First-principles data

DFT (r2SCAN) run on TiGe₃O₈ in Cmmm finished: calculated band gap = 2.12 eV
DFT (r2SCAN) run on Y₂Rh₂In in C2/c finished: permittivity at 633 nm (ε1) = -0.11, permittivity at 633 nm (ε2) = 17
DFT (r2SCAN) run on Sc₂Ni₃Si in P6₃/mmc finished: permittivity at 633 nm (ε1) = -0.43, permittivity at 633 nm (ε2) = 20
DFT (r2SCAN) run on Mg₂HfAl₅ in I4/mmm finished: quadrupole coupling size (Hf) = 677 MHz, highest NQR line (Hf) = 145 MHz
r2SCAN with spin–orbit coupling run on Ba₃O₂S in P3̄m1 finished: r2SCAN gap with the coupling = 2.27 eV
DFT (r2SCAN) run on CsK₂ZnF₆ in P2₁/c finished: net moment = 0.10 μB per atom
r2SCAN+rVV10 run on Sb₂S₃(100) (Pnma) on BiFeO₃(112̄0) (R3c) finished: work of separation = 0.59 J/m², shortest distance across = 2.15 Å, interface dipole = -0.34 eV
DFT (r2SCAN) run on ZrTi₃Pd₂ in Amm2 finished: density = 7.287 g/cm³, mean distance to the nearest neighbour = 2.751 Å, lattice constant a = 4.463 Å, lattice constant b = 4.467 Å, lattice constant c = 10.23 Å, mean distance from Zr to its 14 nearest neighbours = 3.011 Å
r2SCAN+rVV10 run on MgSe in R3m finished: calculated band gap = 3.33 eV [experiment: MgSe (zincblende, F-43m): band gap 4.0 eV]
r2SCAN+U+rVV10 run on VOBr in Pmmn, at 600 K finished: median speed (heat carriers along the best direction) = 2.5 km/s, median lifetime (heat carriers along the best direction) = 2.4 ps
DFT (r2SCAN) run on Ba5V3O12F in P63/m, at 300 K finished: frequency below which heat is carried in 100 nm grains (50%) = 36 cm-1, frequency below which heat is carried in 100 nm grains (90%) = 150 cm-1
DFT (PBEsol) run on Pt₂S₃Te in P1̄, at 2 GPa finished: volume = 18.8 Å³ per atom
r2SCAN+rVV10 run on Ag2TeO3 in C2/m finished: energy above hull = 99 meV/atom, cohesive energy = 3.51 eV/atom, density = 5.88 g/cm³, formation energy with spin-orbit coupling = -0.606 eV/atom
r2SCAN+U run on Mg₂Ni₃O₈ in P6₃mc finished: mean Bader basin volume (Mg) = 4.8 Å³, mean Bader basin volume (Ni) = 6.7 Å³, mean Bader basin volume (O) = 12.1 Å³
DFT (r2SCAN) run on Ag₃AsO₄ in C2/c finished: rms displacement at 298 K (Ag, a) = 0.162 Å, rms displacement at 298 K (Ag, b) = 0.142 Å, rms displacement at 298 K (Ag, c) = 0.134 Å, rms displacement at 298 K (As, a) = 0.114 Å, rms displacement at 298 K (As, b) = 0.123 Å, rms displacement at 298 K (As, c) = 0.105 Å
PBEsol+DMFT run on MoSn₂S₂Se₄ in P3m1 finished: largest lasting moment of a d shell in the paramagnet = 0.476 μB, largest instantaneous moment of a d shell = 1.953 μB, mass enhancement of the quasiparticles = 1.407
BEEF-vdW run on MnCo₅Ga₄ in P4/mmm finished: net moment = 0.48 μB per atom
r2SCAN+rVV10 run on Ba₅InBr₅ in C2/m finished: states at the Fermi level per eV per atom of its element (Ba 5d) = 0.34, states at the Fermi level per eV per atom of its element (In 5s) = 0.004, states at the Fermi level per eV per atom of its element (In 5p) = 0.44, states at the Fermi level per eV per atom of its element (Br 4p) = 0.009
DFT (r2SCAN) run on CaCdHf₂O₆ in Pmc2₁ finished: density = 8.01 g/cm³, energy above competing phases = 5 meV/atom, cohesive energy = 6.51 eV/atom
r2SCAN+rVV10 run on PbTe₃(001) slab in P4/nmm, top layer 2 Te, then Pb finished: work function = 5.01 eV
DFT (r2SCAN) run on La₄Ni₃Si in Pmm2 finished: absorption of a small sphere in water (400 to 700 nm) = 15 μm²/μm³, absorption of a small sphere in water (700 to 1350 nm) = 5.5 μm²/μm³
r2SCAN and r2SCAN+rVV10 run on BaAu₂GeSe₃S in P1 (remark: signs depend on the cell's orientation) finished: Pockels coefficient (r63) = 0.90 pm/V, Pockels coefficient (r22) = 0.82 pm/V, Pockels coefficient (r42) = -0.80 pm/V, Pockels coefficient (r43) = 0.70 pm/V, Pockels coefficient (r32) = 0.63 pm/V, Pockels coefficient (r11) = 0.61 pm/V
r2SCAN+D3(BJ)-ATM run on WC-type MoP finished: density of states within about 0.2 eV of the Fermi level = 0.368 states/eV per atom, mean Fermi velocity = 6.458 10⁵ m/s
DFT (r2SCAN) run on Zr4Ru3Pd in Pmmm finished: absorption of a small sphere in water (400 to 700 nm) = 13 μm²/μm³, absorption of a small sphere in water (700 to 1350 nm) = 5.6 μm²/μm³